First-principles data

Within r2SCAN, TiNbRhAu in P4mm is found to have a site moments (Ti) of 0.48 μB.

Within r2SCAN, MoTa₃ in P4/nmm is found to have an interband ε2 (0.5 eV) of 72, an interband ε2 (0.75 eV) of 32, an interband ε2 (1 eV) of 24, an interband ε2 (1.25 eV) of 13, an interband ε2 (1.5 eV) of 13 and an interband ε2 (2 eV) of 18.